Task: estimate the r2SCAN+rVV10 result for the (001) facet of tetragonal Sn₂KBr₅ (space group I4/mcm) (top layer half a layer of K, then 2 Br).
Answer: outer atoms move out from slab middle (K) -0.46 Å

Task: estimate the r²SCAN result for monoclinic ReFr₂F₇ (space group C2/c).
Answer: energy above hull 0.0 meV/atom, density 6.51 g/cm³ and formation energy with spin-orbit coupling -2.715 eV/atom

Q: What does r²SCAN give for cubic CuRhNiSb (space group F4̄3m)?
A: The mean Bader charge (Ni) is -0.03 e, the mean Bader charge (Rh) is -0.57 e, the mean Bader charge (Cu) is 0.19 e and the mean Bader charge (Sb) is 0.42 e.

Task: estimate the LDA result for the (110) facet of monoclinic Zn₂HgS₃ (space group P2₁) (t_film = 7.6 Å).
Answer: surface ionization energy 6.1 eV

Task: estimate the PBEsol+DMFT result for 1T-TiTe₂ (space group P3̄m1).
Answer: largest lasting moment of a d shell in the paramagnet 0.131 μB, largest instantaneous moment of a d shell 1.546 μB and mass enhancement of the quasiparticles 1.149

Q: What does r²SCAN give for tetragonal SnPt₉Mn₂ (space group P4/mmm)?
A: The states at the Fermi level per eV per atom of its element (Mn 3d) is 0.22, the states at the Fermi level per eV per atom of its element (Pt 5d) is 0.74, the states at the Fermi level per eV per atom of its element (Sn 5s) is 0.080 and the states at the Fermi level per eV per atom of its element (Sn 5p) is 0.14.

Task: estimate the r²SCAN result for rhombohedral GaO₃H₃ (space group R3̄).
Answer: electron mass (in the ab plane) 0.39 m_e and electron mass (along c) 0.38 m_e

Q: What does PET-OMAD-S (machine-learned potential) give for rhombohedral TlRbO₂ (space group R3̄m)?
A: The shear modulus (Hill average) is 29.07 GPa, the Young's modulus (Hill average) is 77.63 GPa, the elastic constant C11 is 122.7 GPa, the elastic constant C12 is 75.87 GPa, the elastic constant C13 is 45.93 GPa and the elastic constant C33 is 128.2 GPa.

Q: What does r2SCAN with HSE06 band edges give for magnesium at the neodymium position (MgNd) in tetragonal Bi₂NdO₄Br (space group P4/mmm) (remark: further charges may be stable; 4f levels left out)?
A: The transition level above valence band (+2/+1) is 0.50 eV, the transition level below conduction band (+2/+1) is 1.64 eV, the transition level above valence band (+1/-1) is 0.60 eV and the transition level below conduction band (+1/-1) is 1.54 eV.

Task: estimate the Boltzmann equation in the hybrid HSE06 result for rhombohedral AuFeO₂ (space group R3̄m) (temperature: 300).
Answer: mean width of the phonons, as a share of their frequency, at 300 K by the Boltzmann equation in HSE06 1.94 % and share of the lattice thermal conductivity that is tunnelling between modes at 300 K by the Boltzmann equation in HSE06 0.80 %

Q: What does HSE give for C6H4CdN6O8Pb2 (space group C2/c)?
A: The calculated least direct gap is 5.09 eV, the calculated band gap with spin-orbit coupling is 4.91 eV and the calculated least direct gap with spin-orbit coupling is 4.91 eV.

Task: estimate the r²SCAN result for orthorhombic IrIn₂BiO₈ (space group Cmmm).
Answer: distance to the next valence band of its spin 0.23 eV

Task: estimate the GGA-PBEsol result for Ti3VCN3 (space group Pmm2).
Answer: lowest optical phonon at the zone centre (negative if imaginary) 162.5 cm⁻¹, electron-phonon coupling constant λ 0.789 and electrons' mean free path at 300 K 2.780 nm

Task: estimate the derived from r2SCAN and from the RPA on formation and cohesion (on r2SCAN's orbitals) result for orthorhombic ordered Ga₀.₇₅Al₀.₂₅N (space group Pmn2₁).
Answer: excess of the RPA's formation energy over the functional's 0.02 eV per atom

Task: estimate the r2SCAN and HSE06 result for orthorhombic CoC₂N₄H₂ (space group Pnnm).
Answer: highest polar longitudinal frequency 3459 cm-1

Task: estimate the r²SCAN result for monoclinic Nd₅O₁₀Te₂Cl₃ (space group C2/m) (remark: has imaginary modes).
Answer: most imaginary phonon frequency -16 cm-1, highest phonon frequency 878 cm-1 and highest longitudinal phonon frequency at gamma 878 cm-1

Q: What does r2SCAN with HSE06 band edges give for an oxygen vacancy (VO) in orthorhombic TiY₂O₅ (growth environment most conducive to this defect, lattice site 4c (0.27, 0.25, 0.38)) (remark: further charges may be stable)?
A: The formation energy with Fermi level at valence band top (charge +2) is -6.54 eV, the formation energy with Fermi level at valence band top (charge +1) is -2.95 eV and the formation energy with Fermi level at valence band top (charge 0) is 0.91 eV.

Task: estimate the r²SCAN result for hexagonal Pd₇Sr (space group P6₃/mmc).
Answer: formation energy -0.2 eV/atom

Task: estimate the r²SCAN result for triclinic V₂CuAg₅O₈ (space group P1).
Answer: density 6.23 g/cm³, energy above competing phases 18 meV/atom and cohesive energy 4.43 eV/atom

Task: estimate the HSE result for tetragonal Al₆P₅As (space group P4̄m2).
Answer: calculated smallest direct gap 2.220 eV

Q: What does r²SCAN give for RbPO3 (space group P212121)?
A: The net magnetic moment is 0.0 μB/atom.

Q: What does MACE-MPA-0 (machine-learned potential) give for Ti3C (space group Immm)?
A: The formation energy is -0.5 eV/atom.

Q: What does HSE06 + spin-orbit coupling give for holes in maleevite (BaSi₂B₂O₈) (remark: The holes are so heavy that they may hop rather than move in bands, which the calculation assumes)?
A: The Seebeck coefficient at 600 K (doping 1e+18 per cm³) is 797 μV/K, the Seebeck coefficient at 600 K (doping 1e+19 per cm³) is 599 μV/K, the Seebeck coefficient at 600 K (doping 1e+20 per cm³) is 400 μV/K and the Seebeck coefficient at 600 K (doping 1e+21 per cm³) is 199 μV/K.

Q: What does HSE give for antisite tungsten on the indium sublattice (WIn) in rhombohedral WIn₆O₁₂ (space group R3̄) (remark: further charges may be stable)?
A: The zero phonon line (hole capture at charge +2) is 2.94 eV, the relaxation energy (hole capture at charge +2) is 1.06 eV, the mean phonon energy (hole capture at charge +2) is 65 meV, the classical barrier to nonradiative capture (hole capture at charge +2) is 0.82 eV, the emission peak if radiative (hole capture at charge +2) is 1.87 eV and the emission width at 300 K (hole capture at charge +2) is 0.67 eV.

Task: estimate the r2SCAN + spin-orbit coupling result for holes in ordered Hf₀.₅Zr₀.₅O₂ (space group P1̄).
Answer: Seebeck coefficient at 600 K (doping 1e+18 per cm³) 754 μV/K, Seebeck coefficient at 600 K (doping 1e+19 per cm³) 556 μV/K, Seebeck coefficient at 600 K (doping 1e+20 per cm³) 358 μV/K and Seebeck coefficient at 600 K (doping 1e+21 per cm³) 162 μV/K

Task: estimate the r2SCAN+rVV10 result for PdIrTe4 (space group P2/m).
Answer: states at Fermi level with spin-orbit coupling 0.33 per eV per atom

Q: What does r²SCAN give for the (111) facet of rock-salt ScS (top layer S, then Sc and, on the other side, top layer Sc, then S)?
A: The mean surface energy is 1.41 J/m² and the mean tensile surface stress averaged over directions is 0.7 N/m.

Q: What does mBEEF give for bismuth at the tellurium position (BiTe) in monoclinic NbZrSe₂Te₂ (space group P2/m) (1 of 8 replaced)?
A: The density of states within about 0.4 eV of the Fermi level is 0.526 states/eV per atom.

Task: estimate the r²SCAN result for monoclinic ordered In₀.₂₅Al₀.₇₅N (space group Cm).
Answer: Frohlich binding (hole) 167 meV and Frohlich binding (electron) 58 meV

Task: estimate the r²SCAN result for Gd3Co2Ge4 (space group C2/m).
Answer: shear modulus 58.1 GPa, Young's modulus 145 GPa, Poisson ratio 0.24, density 8.44 g/cm³, hydrostatic bulk modulus 94.0 GPa and universal anisotropy index 0.52

Task: estimate the HSE result for monoclinic Al₂Ga₄Mg₃Te₁₂ (space group C2).
Answer: calculated least direct gap 2.50 eV and calculated band gap with spin-orbit coupling 2.14 eV

Q: What does r²SCAN give for ZrSn2 (space group Fddd)?
A: The bulk modulus is 95 GPa.